Computed values

## orthorhombic sodium cuprate(III) (NaCuO2) (Pnma, No. 62), temperature: 300
GGA-PBEsol results
lattice thermal conductivity in its best direction at 300 K by the Boltzmann equation in PBEsol: 25.35 W/(m K)
lattice thermal conductivity in its worst direction at 300 K by the Boltzmann equation in PBEsol: 2.81 W/(m K)
ratio of the best direction's lattice thermal conductivity to the worst's at 300 K by the Boltzmann equation in PBEsol: 9.04
mean lattice thermal conductivity with one isotope of each element at 300 K by the Boltzmann equation in PBEsol: 10.57 W/(m K)
mean width of the phonons, as a share of their frequency, at 300 K by the Boltzmann equation in PBEsol: 2.5 %
share of the lattice thermal conductivity that is tunnelling between modes at 300 K by the Boltzmann equation in PBEsol: 3 %